DFT results

Q: What does SevenNet-l3i5 (machine-learned potential) give for AlCu₃ (Pmmm)?
A: The cell volume per atom is 12.4 Å^3/atom.